Within r2SCAN, N5Ta6 (space group R-3m, No. 166) is found to have a net magnetic moment of 0.00 μB per formula unit.
C2CsFeO6 (space group I-42d, No. 122) was studied in r2SCAN, where its net magnetic moment equals 0.00 μB per formula unit.
Within r2SCAN, CoCsF6Fe (space group C2/c, No. 15) is found to have a net magnetic moment of 0.00 μB per formula unit.
Within PBEsol, WC-type hafnium monosulfide (space group P-6m2, No. 187) is found to have a net magnetic moment of 0.00 μB per formula unit.
Within r2SCAN+U, As4Cu3MgO14 (space group P1, No. 1) (remark: the magnetic order is undecided) is found to have a net magnetic moment of 1.00 μB per formula unit.
MnVN2 (space group R-3m) was studied in r2SCAN (remark: another spin order may be lower), where its net magnetic moment equals 4.44 μB per formula unit.
Within r2SCAN+rVV10, Ge3SiTe6 (space group P1, No. 1) is found to have a net magnetic moment of 0.00 μB per formula unit.
Al3RuO6 (space group C2) was studied in r2SCAN, where its net magnetic moment equals 0.00 μB per formula unit.